Crystal & Space group & Method & Remark & Result \\
\hline
Zr4AuIn3 & P4/mmm & DFT (r2SCAN) & - & volume of the conventional unit cell 170.4 Å³; number of atoms in the cell 8 \\
Cd3Hg2S5 & I-4m2 & DFT (LDA) & - & volume of the conventional unit cell 487.7 Å³; number of formula units Z 2 \\
V$_{5}$Co & Cmmm & MEAM (force field) & - & volume of the conventional unit cell (Z = 2) 156.6 Å³; volume per atom 13.05 Å³ \\
Cs$_{2}$RbCuWTeS$_{4}$ & P2$_{1}$/m & r2SCAN+rVV10 & - & volume of the conventional unit cell 688.0 Å³; number of formula units Z 2 \\
Mn5Pt7 & Pmmm & DFT (r2SCAN) & - & volume of the conventional unit cell 178.3 Å³; number of formula units Z 1 \\
NbV$_{2}$In & P4/mmm & DFT (r2SCAN) & - & volume of the conventional unit cell 68.88 Å³; number of atoms in the cell 4 \\
titanium(IV) oxide & P$\bar{3}$m1 & vdW-DF2 & - & volume of the conventional unit cell (3 atoms) 37.47 Å³ \\
In$_{2}$Al$_{4}$N$_{3}$Sb$_{3}$ & Cm & DFT (r2SCAN) & - & volume of the conventional unit cell 507.8 Å³; number of atoms in the cell 24 \\
GeSe & F-43m & DFT (LDA) & - & volume of the conventional unit cell 234.0 Å³; number of formula units Z 4 \\
TiSnSe$_{4}$ & Imma & DFT-PBE & - & volume of the conventional unit cell (24 atoms) 621.5 Å³ \\
IrWO$_{5}$ & Amm2 & DFT-PBEsol & - & volume of the conventional unit cell (Z = 2) 182.0 Å³ \\
CaZn$_{2}$N$_{2}$ & P$\bar{3}$m1 & revTPSS & - & volume of the conventional unit cell (5 atoms) 61.50 Å³ \\
MgCd$_{3}$Te$_{4}$ & Pmm2 & hybrid DFT (HSE06) & - & volume of the conventional unit cell 279.2 Å³; number of atoms in the cell 8 \\
NiIrSi2 & Pmn21 & MACE-MPA-0 (machine-learned potential) & - & volume of the conventional unit cell (8 atoms) 107.6 Å³ \\
V$_{5}$Ta & P$\bar{6}$2m & DFT (r2SCAN) & - & volume of the conventional unit cell (Z = 1) 86.92 Å³; volume per atom 14.49 Å³ \\
NiSb$_{2}$Te$_{5}$ & P$\bar{1}$ & r2SCAN+rVV10 & - & volume of the conventional unit cell (64 atoms) 1917 Å³ \\
MgZr5ScSn & Amm2 & PET-OMat-S (machine-learned potential) & - & volume of the conventional unit cell 360.5 Å³; number of formula units Z 2 \\
AgAuCl4 & C2/c & optB86b-vdW & - & volume of the conventional unit cell (24 atoms) 581.0 Å³ \\
cobalt monogermanide & Pnma & DFT-PBEsol & - & volume of the conventional unit cell (Z = 4) 101.4 Å³; volume per atom 12.68 Å³ \\
La3Th4Ga3 & Im-3m & DFT (r2SCAN) & - & volume of the conventional unit cell (Z = 4) 1227 Å³ \\
LiSrAuSnP & P3m1 & DFT (r2SCAN) & - & volume of the conventional unit cell 122.8 Å³; number of formula units Z 1 \\
Hf$_{6}$Zr$_{2}$C & R$\bar{3}$m & DFT (r2SCAN) & - & volume of the conventional unit cell (hexagonal axes) 557.5 Å³; number of atoms in the cell 27 \\
cinnabar cadmium(II) telluride & P3$_{1}$21 & DFT-PBEsol & - & volume of the conventional unit cell (Z = 3) 180.3 Å³ \\
Sc$_{6}$MnAs$_{2}$ & P$\bar{6}$2m & DFT-PBEsol & - & volume of the conventional unit cell 172.6 Å³; number of formula units Z 1 \\
CBrN & Pmmn & r2SCAN+rVV10 & doubtful: it relaxed to a cell whose proportions differ from the given one's by over 8% & volume of the conventional unit cell 126.5 Å³; number of atoms in the cell 6 \\
CdSnO3 & P21/m & AM05 & - & volume of the conventional unit cell (Z = 2) 151.8 Å³; volume per atom 15.18 Å³ \\
TlV$_{4}$S$_{8}$ & R3m & DFT (r2SCAN) & - & volume of the conventional unit cell (hexagonal axes, 39 atoms) 910.3 Å³ \\
TiNbO$_{4}$ & Aem2 & DFT (r2SCAN) & - & volume of the conventional unit cell (Z = 4) 298.6 Å³ \\
Al$_{3}$GaN$_{3}$P & Cm & DFT-PBEsol & - & volume of the conventional unit cell 405.6 Å³; number of atoms in the cell 32 \\
Hg$_{2}$Cd$_{2}$SeTe$_{3}$ & P3m1 & MACE-MPA-0 (machine-learned potential) & - & volume of the conventional unit cell 283.7 Å³; number of atoms in the cell 8 \\
Pd$_{2}$In$_{3}$ & P$\bar{3}$m1 & vdW-DF2 & - & volume of the conventional unit cell (5 atoms) 118.0 Å³; volume per atom 23.60 Å³ \\
LiSr$_{15}$(O$_{2}$)$_{16}$ & C2 & r2SCAN0 & - & volume of the conventional unit cell 1310 Å³; number of formula units Z 2; volume per atom 13.65 Å³ \\